First-principles data

| Formula | Space group | Functional | Surface formation energy [J/m2] |
|---|---|---|---|
| alpha-Nb2C(201) surface | Pnma, #62 | DFT-r2SCAN | 2.88 |